[DFT (r2SCAN)] La1 Na3 S6 Tb2 (C2/m): unit cell volume = 570.0 Å³, number of atoms in the cell = 24, volume per atom = 23.75 Å³
[r²SCAN+D3] Ba2YGaTe5 (Cmc21): unit cell volume = 1276 Å³, number of formula units Z = 4
[r²SCAN+rVV10] Al2 As1 In1 Se4 Zn1 (C2): unit cell volume = 888.1 Å³, number of atoms in the cell = 36
[DFT (r2SCAN)] Cu1 Hf10 Sb5 (I422): unit cell volume = 665.9 Å³, number of formula units Z = 2, volume per atom = 20.81 Å³
[MS-PBEl] NbSi2 (Cmcm): unit cell volume (Z = 4) = 179.3 Å³
[hybrid DFT (HSE06)] TaCoNi2 (P4/mmm): unit cell volume = 47.02 Å³, number of atoms in the cell = 4
[DFT-PBEsol] C2 Hf2 N1 Zr1 (P3̄m1): unit cell volume = 72.95 Å³, number of atoms in the cell = 6
[vdW-DF-cx] B2 ErAu: unit cell volume = 43.38 Å³, number of atoms in the cell = 2
[rVV10] SrBi2O4 (C2/m): unit cell volume (28 atoms) = 517.9 Å³
[DFT (r2SCAN)] Cu15 Zn1 (P4/mmm): unit cell volume = 185.0 Å³, number of atoms in the cell = 16
[DFT-PBEsol] Mo1 O6 Ta3 (R3): unit cell volume (hexagonal axes, Z = 3) = 334.2 Å³
[DFT (LDA)] Sn1 Te2 (P6₃mc): unit cell volume (6 atoms) = 179.9 Å³, volume per atom = 29.98 Å³
[r²SCAN+SOC] B2 Lu1 Ru3 (P6/mmm): unit cell volume (6 atoms) = 77.03 Å³
[DFT-PBEsol] Co1 Cu1 Ni1 (Imm2): unit cell volume (Z = 2) = 64.16 Å³, volume per atom = 10.69 Å³
[DFT-PBEsol] Cr2 Fe2 Ni3 Pt1 (I4mm): unit cell volume (Z = 2) = 181.5 Å³
[rVV10] H2 Hg2 O3 (P3̄m1): unit cell volume = 87.25 Å³, number of formula units Z = 1, volume per atom = 12.46 Å³
[r²SCAN+rVV10] Na6AuBr8 (I4/mmm): unit cell volume = 802.5 Å³, number of atoms in the cell = 30
[DFT (r2SCAN)] ordered Sr₀.₅Ca₁.₅Pt₃Zn (R3m): unit cell volume (hexagonal axes) = 674.3 Å³, number of atoms in the cell = 36
[PBE+U] FeTl2V2O8 (P4bm): unit cell volume (26 atoms) = 467.5 Å³
[MACE-MPA-0+D3(BJ) (machine-learned potential)] ordered InP₀.₇₅As₀.₂₅ (R3m): unit cell volume (hexagonal axes) = 638.1 Å³, number of atoms in the cell = 24
[DFT-PBEsol] Fe5Ga2Ge (I4/mmm): unit cell volume (16 atoms) = 182.4 Å³
[r²SCAN+rVV10] CsRbNa2I4 (P2/m): unit cell volume = 333.8 Å³, number of formula units Z = 1
[DFT (r2SCAN)] Br6 Cs2 Ga1 Na1 (Fm3̄m): unit cell volume (Z = 4) = 1315 Å³
[DFT (r2SCAN)] Ra2ZnF6 (I4/mmm): unit cell volume = 287.6 Å³, number of formula units Z = 2
[DFT (r2SCAN)] Fe5Ni6Ge (C2/m): unit cell volume (24 atoms) = 271.9 Å³, volume per atom = 11.33 Å³
[DFT (r2SCAN)] F6 Pb1 Pd1 (R3̄m): unit cell volume (hexagonal axes) = 320.1 Å³, number of formula units Z = 3
[hybrid DFT (HSE06)] Ag1 F6 Hg1 Lu1 (P6̄): unit cell volume = 116.1 Å³, number of atoms in the cell = 9
[DFT-PBEsol] Au1 In1 Pd1 (C2/m): unit cell volume = 206.2 Å³, number of formula units Z = 4
[DFT (r2SCAN)] Al1 Ir3 Y2 (R3̄m): unit cell volume (hexagonal axes, 18 atoms) = 320.8 Å³
[r²SCAN+D3(BJ)] Br3 In1 (C2/m): unit cell volume (Z = 4) = 500.7 Å³
[DFT-PBEsol] AuF3 (R-3m): unit cell volume (hexagonal axes, 12 atoms) = 212.4 Å³
[DFT (r2SCAN)] Ag (Pnnm): unit cell volume (26 atoms) = 453.7 Å³